Computed values

MS-B86bl run on Y2ZrRh3 in P-3m1, (10-10) surface, 8.2 Å film finished: work function = 2.8 eV
r²SCAN run on V-Mo compound V₂Mo₃ in R3̄m, (101̄0) slab finished: work function = 4.0 eV
GGA-PBEsol run on Sc-Rh-Pt-In compound ScRhPtIn, (100)-oriented film, ca. 11 Å thick finished: work function = 4.0 eV
r²SCAN run on barium ruthenium oxide Ba₂Ru₃O₉ in I23, (110) slab, outermost layer O, subsurface BaRuO₄ finished: work function = 4.1 eV